Computed values

Compound  Space group  Theory  Result
AlSb  F-43m  PET-MAD-S 1.6 (machine-learned potential)  unit cell volume 236.4 Å³; number of atoms in the cell 8
RbP$_3$  #140  GGA-PBEsol  unit cell volume 510.9 Å³; number of atoms in the cell 16
rhombohedral potassium rubidium thallium chloride (KRb2TlCl6)  R-3, rhombohedral  r2SCAN+SOC  unit cell volume (hexagonal axes, 30 atoms) 982.4 Å³
ordered Sn$_{0.5}$Ge$_{0.5}$O  #129  rev-vdW-DF2  unit cell volume 128.3 Å³; number of atoms in the cell 8
SnMoS4  Amm2  r2SCAN+D3(BJ)  unit cell volume 252.1 Å³; number of formula units Z 2; volume per atom 21.01 Å³
Hf$_4$S$_3$Se$_2$Te$_3$  #156  rVV10  unit cell volume 316.6 Å³; number of atoms in the cell 12; volume per atom 26.38 Å³
Sb$_4$Te$_2$S  #166  rev-vdW-DF2  unit cell volume (hexagonal axes, Z = 3) 635.0 Å³
LiAgGa2Se3Te  P1  PET-MAD-S 1.6 (machine-learned potential)  unit cell volume 204.3 Å³; number of atoms in the cell 8; volume per atom 25.54 Å³